DFT results

HgGeSe₃ [C222₁], wavelength: 470, thickness: 500, diameter: 20, bias: 1.2, gap: HSE06, bands: semilocal by AMSET (on r2SCAN's bands) -> μ_n (photodiode) 141.0 cm² V⁻¹ s⁻¹, μ_h (photodiode) 18.2 cm² V⁻¹ s⁻¹